First-principles data

We ran r²SCAN on Sr2Au3ZnSn4 (P-4m2) and found that its states at the Fermi level per eV per atom of its element (Sr 4d) is 0.26, its states at the Fermi level per eV per atom of its element (Au 5d) is 0.094, its states at the Fermi level per eV per atom of its element (Zn 3d) is 0.010, its states at the Fermi level per eV per atom of its element (Sn 5s) is 0.056 and its states at the Fermi level per eV per atom of its element (Sn 5p) is 0.44. When delafossite CuRhO2 (R-3m) (temperature: 300, mass of: Rh, mass: 69.7) is calculated with Boltzmann equation in r²SCAN, with Rh's mass set to 69.7, the share of the lattice thermal conductivity that is tunnelling between modes at 300 K by the Boltzmann equation in r2SCAN, with one element's mass changed is 0.08 %, the share of the heat-carrying phonons' scattering that is by four-phonon collisions at 300 K by the Boltzmann equation in r2SCAN, with one element's mass changed is 16.7 %, the free path beyond which half of the heat is carried at 300 K by the Boltzmann equation in r2SCAN, with one element's mass changed is 84.9 nm, the lattice thermal conductivity along a at 300 K by the Boltzmann equation in r2SCAN, with one element's mass changed is 84.39 W/(m K), the lattice thermal conductivity along b at 300 K by the Boltzmann equation in r2SCAN, with one element's mass changed is 84.39 W/(m K) and the lattice thermal conductivity along c at 300 K by the Boltzmann equation in r2SCAN, with one element's mass changed is 82.37 W/(m K). We ran r²SCAN+U on BiV2O6 (P-1) and found that its formation energy is -2.12 eV/atom. We ran r²SCAN on Au5Sn2Ge2 (C2/m) and found that its unscreened plasma energy of free electrons is 4.75 eV, its least unscreened plasma energy over polarisations is 3.87 eV, its lowest plasmon is 11.76 eV, its plasmonic quality −ε1/ε2 at 633 nm is 0.39, its sunlight absorbed by an opaque piece is 32 % and its daylight through a 10 nm film is 18 %. We ran HSE06 + spin-orbit coupling on conduction electrons in Mg3Hf2ZrN6 (C2/m) and found that its Seebeck coefficient at 600 K (doping 1e+18 per cm³) is -578 μV/K, its Seebeck coefficient at 600 K (doping 1e+19 per cm³) is -380 μV/K, its Seebeck coefficient at 600 K (doping 1e+20 per cm³) is -193 μV/K and its Seebeck coefficient at 600 K (doping 1e+21 per cm³) is -59 μV/K. When HfTiO4 (I4_1md) is calculated with GGA-PBEsol (remark: without LO-TO splitting), the highest zone-center phonon is 798 cm-1. We ran r²SCAN+rVV10 on Tl2CaBr8 (C2/m) and found that its electron density of states mass is 0.43 m_e, its effective density of conduction states at 300 K is 7.1e+18 per cm³, its distance to the next conduction band is 0.42 eV, its hole mass is 1.9 m_e, its hole density of states mass is 3.5 m_e and its effective density of valence states at 300 K is 1.6e+20 per cm³. We ran GGA-PBEsol on Co2Pd3Fe4 (C2/m) and found that its mean distance from the Fe site to its 12 nearest neighbours is 2.593 Å. We ran r²SCAN on Ba3Cu3Sc4O12 (I4/mcm) (calculated at 300 K) and found that its lattice thermal conductivity (a) is 2.0 W/(m K), its lattice thermal conductivity (b) is 2.0 W/(m K) and its lattice thermal conductivity (c) is 3.0 W/(m K). We ran r²SCAN+rVV10 and r²SCAN on Ga4SnSb2Se (I-42m) and found that its electron Frohlich coupling is 0.039, its electron polaron binding is 0.94 meV, its electron polaron mass is 0.030 m_e, its hole Frohlich coupling is 0.099, its hole polaron binding is 2.4 meV and its mean longitudinal polar phonon is 24 meV. When PdNi3 (I4/mmm) is calculated with GGA-PBEsol, the bulk modulus is 219 GPa. We ran the study of doping limits (r²SCAN+rVV10, against HSE06's band edges) on Bi4Te3Se3 (Cm) and found that its n-type doping limit below the conduction-band bottom is -0.27 eV and its p-type doping limit above the valence-band top is -0.12 eV. When Hf2Se (P6_3/mmc) is calculated with PBEsol + spin-orbit coupling, the phonon energy below which half of the resistivity at 77 K lies is 11 meV. We ran r²SCAN+rVV10 on Fr2HfS3 (Cmcm) and found that its mean Bader basin volume (Fr) is 42.8 Å³, its mean Bader basin volume (Hf) is 13.6 Å³ and its mean Bader basin volume (S) is 35.0 Å³. We ran r²SCAN+rVV10 on a film of bcc Nb(110) on tetragonal TlSe(110) and found that its shortest distance across is 2.51 Å and its interface dipole is 0.818 eV. When Sc5ZnIn4 (P4/mmm) is calculated with r²SCAN, the largest spin moment within a sphere is 0.37 μB. When Rb2PbP2S6 (R-3m) is calculated with r²SCAN+rVV10, the formation energy is -0.79 eV/atom. When Ba2Mg2As2O (P6_3/mmc) is calculated with r²SCAN+rVV10, the energy above hull is 67 meV/atom, the cohesive energy is 4.14 eV/atom and the density is 4.69 g/cm³. When CdMgSeTe (R3m) is calculated with GGA-PBEsol, the volume is 30.2 Å³/atom. When full-Heusler Pd2HfIn is calculated with SCAN, the formation energy is -0.75 eV/atom. When MgIn2Te2Se2 (C2) is calculated with r²SCAN and r²SCAN+rVV10 (remark: signs depend on the cell's orientation), the ions' part of the Pockels coefficient (r12) is 1.67 pm/V, the ions' part of the Pockels coefficient (r61) is 0.02 pm/V, the ions' part of the Pockels coefficient (r43) is -1.06 pm/V, the ions' part of the Pockels coefficient (r32) is -0.55 pm/V, the ions' part of the Pockels coefficient (r41) is 0.33 pm/V and the ions' part of the Pockels coefficient (r52) is 0.17 pm/V. We ran HSE on the chalcopyrite MgGeP2(110)/tetragonal AgGaSe2(110) interface, lattice match 2 (remark: this method missed its lab check) and found that its valence offset (film less substrate) is -0.04 eV and its conduction offset (film less substrate) is 0.65 eV. When a film of hexagonal YCu5(10-10) on hexagonal Mo2GaC(0001) is calculated with r²SCAN+rVV10, the work of separation is 3.79 J/m², the shortest distance across is 2.36 Å and the contact potential is -0.397 eV. When the V_Au defect in BaLaAuSeS2 (Cmcm) (growth conditions most conducive to defect formation) is calculated with r²SCAN+rVV10 with HSE06 band edges (remark: further charges may be stable), the formation energy with Fermi level in mid gap is 0.01 eV. In experiments on Ta (Im-3m), the mean surface energy is 2.5 J/m² (solid at melting point). We ran r²SCAN on the (110) surface of Ta (P-421m) (ending in 2 Ta over 2 Ta and 4 Ta) and found that its surface energy is 2.77 J/m2. When BaSrAsI (R3m) is calculated with r²SCAN+rVV10, the shear modulus is 17.4 GPa, the Young's modulus is 43.5 GPa, the Poisson ratio is 0.25, the density is 4.63 g/cm³, the hydrostatic bulk modulus is 29.1 GPa and the universal anisotropy index is 0.56. When MgNb4VO12 (P1) (temperature: 300, mass of: Nb, mass: 180.9) is calculated with Boltzmann equation in r²SCAN+U, with Nb's mass set to 180.9 (remark: without scattering by spins), the mean lattice thermal conductivity at 300 K by the Boltzmann equation in r2SCAN+U, with one element's mass changed is 6.09 W/(m K), the lattice thermal conductivity in its best direction at 300 K by the Boltzmann equation in r2SCAN+U, with one element's mass changed is 7.31 W/(m K), the lattice thermal conductivity in its worst direction at 300 K by the Boltzmann equation in r2SCAN+U, with one element's mass changed is 4.70 W/(m K), the ratio of the best direction's lattice thermal conductivity to the worst's at 300 K by the Boltzmann equation in r2SCAN+U, with one element's mass changed is 1.56, the mean lattice thermal conductivity with one isotope of each element at 300 K by the Boltzmann equation in r2SCAN+U, with one element's mass changed is 6.09 W/(m K) and the lattice thermal conductivity along a at 300 K by the Boltzmann equation in r2SCAN+U, with one element's mass changed is 6.41 W/(m K). When YSc(AsO4)2 (I-4m2) is calculated with r²SCAN, the shear modulus is 66.4 GPa, the Young's modulus is 173 GPa, the Poisson ratio is 0.30, the density is 4.62 g/cm³, the hydrostatic bulk modulus is 144 GPa and the universal anisotropy index is 1.5. When a (102) slab of Pd2InAl (P4/mmm) is calculated with GGA-PBEsol, the surface energy is 1.18 J/m2. When Hf2TiIrO8 (Cmm2) is calculated with GGA-PBEsol (remark: doubtful), the lowest optical phonon at the zone centre (negative if imaginary) is 91.67 cm⁻¹. When the In_W defect (site 2 of 2) in NbW2SnS8 (P3m1) (1 in every 6 substituted) is calculated with HSE, the density of states within about 0.4 eV of the Fermi level is 0.280 states/eV per atom. When glassy S-Te-Ge-Se (11 at.% Te, 10 at.% Ge and 5 at.% Se, balance S) is calculated with r²SCAN with HSE06's shift (remark: a learned potential made the glass; this method failed a lab check: Tauc gap, between like materials), the calculated Tauc gap is 1.707 eV.